Simulation summary

Calculations on HoCuO3 [Pnma] with r²SCAN+U (remark: 4f moments left out) yield a total magnetic moment of 0.00 μB per formula unit.
With DFT (PBEsol), we obtain for TiReFeNi [P4mm] (remark: another spin order may be lower) a total magnetic moment of 1.24 μB per formula unit.
With r²SCAN+U, we obtain for CaAg3Fe4O12 [Im-3] a total magnetic moment of 0.00 μB per formula unit.
With r²SCAN+rVV10, we obtain for Ho2O2(SO4) [C2/c] (remark: 4f moments left out) a total magnetic moment of 0.00 μB per formula unit.
Calculations on CsBa2Pd2Si15 [I-4] with DFT (r2SCAN) yield a total magnetic moment of 0.00 μB per formula unit.
With DFT (PBEsol), we obtain for MnPd6In [Cmcm] (remark: another spin order may be lower) a total magnetic moment of 4.66 μB per formula unit.
With r²SCAN+U+rVV10, we obtain for Fe7Ti5O18 [P1] a total magnetic moment of 4.00 μB per formula unit.
Calculations on Fe3Al8 [Cmcm] with DFT (r2SCAN) yield a total magnetic moment of 0.00 μB per formula unit.
With DFT (r2SCAN), we obtain for Zr2TiN4 [Pnma] a total magnetic moment of 0.00 μB per formula unit.
With r²SCAN+rVV10, we obtain for GdRhZn4 [P-6m2] a total magnetic moment of 7.73 μB per formula unit.
With DFT (r2SCAN), we obtain for CoRh5Ir2 [I4/mmm] a total magnetic moment of 0.00 μB per formula unit.
With DFT (r2SCAN), we obtain for TlAuF6 [R-3m] a total magnetic moment of 0.00 μB per formula unit.
Calculations on V2S3Te [P3m1] with DFT (r2SCAN) (remark: another spin order may be lower) yield a total magnetic moment of 1.85 μB per formula unit.
With r²SCAN+rVV10, we obtain for Sr3Al2As4 [C2/c] a total magnetic moment of 0.00 μB per formula unit.
With DFT (r2SCAN), we obtain for GdCoGa5 [P4/mmm] a total magnetic moment of 0.00 μB per formula unit.
With DFT (r2SCAN), we obtain for Na3FeO2 [P4_2/mnm] a total magnetic moment of 0.00 μB per formula unit.